Calculated properties

We ran r²SCAN on tetragonal ordered BaGa₁.₅Al₂.₅ in P4̄m2 and found that its PDOS(E_F) of barium 5d orbitals per eV per atom of Ba is 0.18, its PDOS(E_F) of gallium 4s orbitals per eV per atom of Ga is 0.038, its PDOS(E_F) of gallium 4p orbitals per eV per atom of Ga is 0.18 and its PDOS(E_F) of aluminum 3p orbitals per eV per atom of Al is 0.17.
When monoclinic Y₄PtTe₂S in P2/m is calculated with r²SCAN+rVV10, the PDOS(E_F) of yttrium 4d orbitals per eV per atom of Y is 0.75, the PDOS(E_F) of platinum 5d orbitals per eV per atom of Pt is 0.099, the PDOS(E_F) of tellurium 5s orbitals per eV per atom of Te is 0.006, the PDOS(E_F) of tellurium 5p orbitals per eV per atom of Te is 0.11 and the PDOS(E_F) of sulfur 3p orbitals per eV per atom of S is 0.043.
When tetragonal calcium nickel aluminum germanide Ca₂Ni₃AlGe₄ in P4̄m2 is calculated with r²SCAN, the PDOS(E_F) of calcium 3d orbitals per eV per atom of Ca is 0.26, the PDOS(E_F) of nickel 3d orbitals per eV per atom of Ni is 0.50, the PDOS(E_F) of aluminum 3p orbitals per eV per atom of Al is 0.13, the PDOS(E_F) of germanium 4s orbitals per eV per atom of Ge is 0.035 and the PDOS(E_F) of germanium 4p orbitals per eV per atom of Ge is 0.36.
When Y2RuAu in P4/mmm is calculated with r²SCAN, the PDOS(E_F) of yttrium 4d orbitals per eV per atom of Y is 0.49, the PDOS(E_F) of ruthenium 4d orbitals per eV per atom of Ru is 0.46 and the PDOS(E_F) of gold 5d orbitals per eV per atom of Au is 0.075.
When LaFeCoSi2 in I-4m2 is calculated with r²SCAN, the PDOS(E_F) of lanthanum 5d orbitals per eV per atom of La is 0.85, the PDOS(E_F) of lanthanum 4f orbitals per eV per atom of La is 0.077, the PDOS(E_F) of iron 3d orbitals per eV per atom of Fe is 1.07, the PDOS(E_F) of cobalt 3d orbitals per eV per atom of Co is 0.45 and the PDOS(E_F) of silicon 3p orbitals per eV per atom of Si is 0.24.
We ran r²SCAN on LaYCo2Ge4 in Amm2 and found that its PDOS(E_F) of lanthanum 5d orbitals per eV per atom of La is 0.39, its PDOS(E_F) of lanthanum 4f orbitals per eV per atom of La is 0.072, its PDOS(E_F) of yttrium 4d orbitals per eV per atom of Y is 0.41, its PDOS(E_F) of cobalt 3d orbitals per eV per atom of Co is 0.69, its PDOS(E_F) of germanium 4s orbitals per eV per atom of Ge is 0.031 and its PDOS(E_F) of germanium 4p orbitals per eV per atom of Ge is 0.20.
We ran r²SCAN on tetragonal Y-Rh-Ga compound YRh₂Ga₂ in I4/mmm and found that its PDOS(E_F) of yttrium 4d orbitals per eV per atom of Y is 0.60, its PDOS(E_F) of rhodium 4d orbitals per eV per atom of Rh is 0.30, its PDOS(E_F) of gallium 4s orbitals per eV per atom of Ga is 0.037 and its PDOS(E_F) of gallium 4p orbitals per eV per atom of Ga is 0.36.
We ran r²SCAN on cubic Sr-Mg-Cu compound SrMg₃Cu in Pm3̄m and found that its PDOS(E_F) of strontium 4d orbitals per eV per atom of Sr is 1.08 and its PDOS(E_F) of copper 3d orbitals per eV per atom of Cu is 0.051.
We ran r²SCAN on monoclinic Sc-Ag-Al compound Sc₆AgAl₃ in P2₁/m and found that its PDOS(E_F) of scandium 3d orbitals per eV per atom of Sc is 0.81, its PDOS(E_F) of silver 4d orbitals per eV per atom of Ag is 0.079 and its PDOS(E_F) of aluminum 3p orbitals per eV per atom of Al is 0.24.
We ran r²SCAN+rVV10 on orthorhombic barium strontium tin antimonide BaSrSn₂Sb in Imm2 and found that its PDOS(E_F) of barium 5d orbitals per eV per atom of Ba is 0.31, its PDOS(E_F) of strontium 4d orbitals per eV per atom of Sr is 0.41, its PDOS(E_F) of tin 5s orbitals per eV per atom of Sn is 0.046, its PDOS(E_F) of tin 5p orbitals per eV per atom of Sn is 0.31, its PDOS(E_F) of antimony 5s orbitals per eV per atom of Sb is 0.006 and its PDOS(E_F) of antimony 5p orbitals per eV per atom of Sb is 0.27.
We ran r²SCAN on orthorhombic Fe-Rh-Pt compound Fe₅Rh₆Pt in Cmmm and found that its PDOS(E_F) of iron 3d orbitals per eV per atom of Fe is 0.37, its PDOS(E_F) of rhodium 4d orbitals per eV per atom of Rh is 0.38 and its PDOS(E_F) of platinum 5d orbitals per eV per atom of Pt is 0.97.
We ran r²SCAN on tetragonal Ti-V-Mo compound TiVMo₂ in P4/mmm and found that its PDOS(E_F) of titanium 3d orbitals per eV per atom of Ti is 1.14, its PDOS(E_F) of vanadium 3d orbitals per eV per atom of V is 1.11 and its PDOS(E_F) of molybdenum 4d orbitals per eV per atom of Mo is 1.09.